When Ba2Ni7F18 (P-1) is calculated with r²SCAN+U, the effective density of valence states at 300 K is 1.1e+21 per cm³, the distance to the next valence band of its spin is 0.00 eV and the distance to the valence top of the other spin is 0.06 eV.
We ran r2SCAN meta-GGA on NaHg2O2Cl (P6222) and found that its energy above hull is 0.0 meV/atom, its cohesive energy is 2.47 eV/atom, its density is 6.87 g/cm³ and its formation energy with spin-orbit coupling is -0.975 eV/atom.
When Hf3ZrNi4Ga2Sb2 (C2) (-1.2% uniaxial strain along [001]) is calculated with HSE06 hybrid DFT, the theoretical smallest direct gap is 0.603 eV, the energy relative to the unstrained cell is 1.948 meV/atom and the uniaxial stress, positive in tension is -2.809 GPa.
We ran r2SCAN meta-GGA on La2Pd3PtGa4 (P-4m2) and found that its field gradient Vzz (La) is -2.62 ×10²¹ V/m², its field gradient's asymmetry (La) is 0.84, its quadrupole coupling size (La) is 13.0 MHz and its highest NQR line (La) is 2.58 MHz.
We ran r2SCAN meta-GGA on NaRu2P2 (I4/mmm) and found that its resistivity times mean free path along worst axis is 15.4 ×10⁻¹⁶ Ω m².
We ran r2SCAN meta-GGA on LaCo2Zn (R3m) and found that its states at the Fermi level is 0.55 per eV per atom.
We ran r²SCAN with HSE06 band edges on an Er-for-Ba substitution (Er_Ba) in Ba2Si (Pnma) (growth environment most conducive to this defect, lattice site 4c (0.15, 0.25, 0.58)) (remark: further charges may be stable) and found that its formation energy with Fermi level in mid gap is 0.11 eV.
When Al3H7S (P3m1) is calculated with r²SCAN+rVV10 shifted to the HSE06 gap, the refractive index at long wavelengths is 1.84, the electronic permittivity is 3.40, the refractive index at 589 nm is 1.89, the birefringence at long wavelengths is 0.113, the birefringence at 589 nm is 0.129 and the Abbe number is 26.
When Sr2OsO5(OH) (P1) is calculated with r2SCAN meta-GGA, the volume is 13.3 Å³ per atom.
When HfAg4Au4 (Cm) is calculated with r2SCAN meta-GGA, the volume is 17.9 Å³ per atom.
We ran r²SCAN+rVV10 with HSE06 band edges on Fm-3m Mg2Ge(110) with a Fm-3m LiCl(100) overlayer, coincidence cell 2 and found that its valence offset (film less substrate) is -4.31 eV and its conduction offset (film less substrate) is 3.16 eV.
When a Br-for-Se substitution (Br_Se) in Hg2P2Se6 (C2/c) (Wyckoff site 8f, x = 0.21, y = 0.11, z = 0.16) is calculated with r²SCAN+rVV10 with HSE06 band edges, the transition level above valence band (+1/-1) is 1.16 eV and the transition level below conduction band (+1/-1) is 0.73 eV.